Computed values

v2-sregTM gives NbMo₃S₄Se₄ in No. 187 a density of states N(E) averaged over approximately E_F ± 0.4 eV of 0.220 states/eV per atom.
HSE12 gives Ag8In3Sn in R3m (+3% uniaxial strain along [0001], other dimensions held) a density of states N(E) averaged over approximately E_F ± 0.4 eV of 0.300 states/eV per atom, an E_strained − E_unstrained of 5.571 meV atom⁻¹ and a tension-positive uniaxial stress of 2.894 GPa.
r2SCAN meta-GGA predicts that a neutral Y-site vacancy in YFeB in No. 129 (24-atom cell) has a density of states N(E) averaged over approximately E_F ± 0.4 eV of 0.722 states/eV per atom, a spin polarisation near the Fermi level of -31.58 %, a net magnetic moment of the simulation cell (spin only) of 8.118 Bohr magnetons and a maximum local spin moment of 1.333 Bohr magnetons.
HISS predicts that CoRh₆Ag in No. 123 (remark: not the ground state) has a density of states N(E) averaged over approximately E_F ± 0.4 eV of 0.667 states/eV per atom, a spin polarisation near the Fermi level of -2.55 % and a maximum local spin moment of 2.569 Bohr magnetons.
r2SCAN meta-GGA gives CuGeP₂ in No. 43 a density of states N(E) averaged over approximately E_F ± 0.4 eV of 0.438 states/eV per atom.
rev-vdW-DF2 predicts that Sc3TeS2 in P-3m1 has a density of states N(E) averaged over approximately E_F ± 0.4 eV of 0.611 states/eV per atom.
DFT (PBEsol) predicts that ordered LaYP₀.₅Sb₀.₅Bi in No. 10 has a density of states N(E) averaged over approximately E_F ± 0.4 eV of 0.235 states/eV per atom.
HSE06 hybrid DFT predicts that Ru₂Co₄NiPtAl₈ in No. 139 has a density of states N(E) averaged over approximately E_F ± 0.4 eV of 0.210 states/eV per atom and an E_mix (ref. RuCo₂NiAl₄ and RuCo₂PtAl₄, both P4/mmm) of 28.02 meV atom⁻¹.
r2SCAN meta-GGA gives Hf₃Mo₄N₇ in No. 12 (on the lattice of Hf3V4N7) a density of states N(E) averaged over approximately E_F ± 0.4 eV of 0.427 states/eV per atom.
HSE06 hybrid DFT gives Cr₂TiNbN₄ in No. 1 a density of states N(E) averaged over approximately E_F ± 0.4 eV of 0.173 states/eV per atom and a maximum local spin moment of 2.484 Bohr magnetons.
r2SCAN meta-GGA gives ordered Hf₀.₂₅Zr₀.₂₅Ti₀.₅NbGe in No. 38 (-1% uniaxial strain along [100]) a density of states N(E) averaged over approximately E_F ± 0.4 eV of 0.519 states/eV per atom, an E_strained − E_unstrained of 1.742 meV atom⁻¹ and a tension-positive uniaxial stress of -2.988 GPa.
HSEsol gives an Y-for-Ti substitution in 1T-TiSe₂ (1 in 9) a density of states N(E) averaged over approximately E_F ± 0.4 eV of 0.143 states/eV per atom.
rev-vdW-DF2 gives TiNb₃S₈ in No. 164 (-1% biaxial strain in the (0001) plane) a density of states N(E) averaged over approximately E_F ± 0.4 eV of 0.481 states/eV per atom, an E_strained − E_unstrained of 2.628 meV atom⁻¹ and a half-trace of the in-plane stress tensor (compression negative) of -2.057 GPa.
HSE06 hybrid DFT predicts that a neutral Cu-site vacancy (site 2 of 3) in Pt₆AuCu₅ in No. 71 (36-atom cell) has a density of states N(E) averaged over approximately E_F ± 0.4 eV of 0.546 states/eV per atom.
HSE06 hybrid DFT predicts that Pb₂CdSnTe₄ in No. 66 has a density of states N(E) averaged over approximately E_F ± 0.4 eV of 0.040 states/eV per atom.
HSE06 hybrid DFT gives a Ti-for-Sb substitution in enargite-type Cu₃SbS₄ (1 in 4) a density of states N(E) averaged over approximately E_F ± 0.4 eV of 0.264 states/eV per atom.
DFT (PBEsol) predicts that a neutral La vacancy (site 2 of 2) in La3Rh9B2Ge in P-3m1 (30-atom cell) has a density of states N(E) averaged over approximately E_F ± 0.4 eV of 0.732 states/eV per atom.
r2SCAN meta-GGA gives a neutral Rh-site vacancy (next to 8 Ir and 4 Rh) in Ir₅Rh₃ in No. 65 (32-atom cell) a density of states N(E) averaged over approximately E_F ± 0.4 eV of 1.039 states/eV per atom.
r2SCAN-L predicts that In4Pd4BiSb3 in P-43m has a density of states N(E) averaged over approximately E_F ± 0.4 eV of 0.422 states/eV per atom.
DFT (PBEsol) predicts that Ca₄Co₃Ir₃Pb₂ in No. 166 (+3% biaxial strain in the (0001) plane) has a density of states N(E) averaged over approximately E_F ± 0.4 eV of 0.997 states/eV per atom, a spin polarisation near the Fermi level of -37.11 %, a maximum local spin moment of 1.213 Bohr magnetons, an E_strained − E_unstrained of 18.42 meV atom⁻¹ and a half-trace of the in-plane stress tensor (compression negative) of 5.182 GPa.
DFT (PBEsol) gives NiCu₂Ag₂ in No. 8 a density of states N(E) averaged over approximately E_F ± 0.4 eV of 0.545 states/eV per atom, a Voigt–Reuss–Hill shear modulus of 40.46 GPa, an E_Hill of 111.6 GPa, a highest phonon frequency at q = 0 for the cell used in the calculation of 220.1 1/cm, an E_mix (ref. NiCu₄ and NiAg₄, both I4/m) of 74.29 meV atom⁻¹ and a ν (Hill average) of 0.379.
DFT-LDA gives TiTaNbMo₆ in No. 149 a density of states N(E) averaged over approximately E_F ± 0.4 eV of 0.721 states/eV per atom.
OFR2 gives Ba₃ScFe₂O₉ in No. 164 a density of states N(E) averaged over approximately E_F ± 0.4 eV of 0.241 states/eV per atom, a spin polarisation near the Fermi level of 17.64 % and a maximum local spin moment of 2.758 Bohr magnetons.
DFT-LDA predicts that Zn₂SnAs₃ in No. 8 (Imm2 order) has a density of states N(E) averaged over approximately E_F ± 0.4 eV of 0.396 states/eV per atom.
MS0 gives Ti6PtAu in Pm-3 a density of states N(E) averaged over approximately E_F ± 0.4 eV of 1.097 states/eV per atom.
DFT (PBEsol) predicts that Mn₄FeCoNi₂ in No. 47 (1 + 1 superlattice) (remark: doubtful) has a density of states N(E) averaged over approximately E_F ± 0.4 eV of 1.389 states/eV per atom, a spin polarisation near the Fermi level of 24.14 % and a maximum local spin moment of 1.136 Bohr magnetons.
DFT (PBEsol) predicts that Li₂NiCuO₄ in No. 10 has a density of states N(E) averaged over approximately E_F ± 0.4 eV of 0.188 states/eV per atom.
r2SCAN+SOC gives La₆InAgZn₄ in No. 139 (on the lattice of Y6InAgZn4) a density of states N(E) averaged over approximately E_F ± 0.4 eV of 0.803 states/eV per atom.
LAK predicts that AuSeO₄ in No. 82 (remark: doubtful: the average over energy may be far from the value at the Fermi level itself, and can even change the other way) has a density of states N(E) averaged over approximately E_F ± 0.4 eV of 0.464 states/eV per atom.
N12 predicts that Hf₄InC₂Te in No. 38 has a density of states N(E) averaged over approximately E_F ± 0.4 eV of 0.255 states/eV per atom.
DFT (PBEsol) gives Sr₂RuCuO₆ in No. 146 a density of states N(E) averaged over approximately E_F ± 0.4 eV of 0.536 states/eV per atom, a spin polarisation near the Fermi level of 44.29 % and a maximum local spin moment of 1.042 Bohr magnetons.
r2SCAN meta-GGA gives B20 NiSi in P213 a density of states N(E) averaged over approximately E_F ± 0.4 eV of 0.328 states/eV per atom.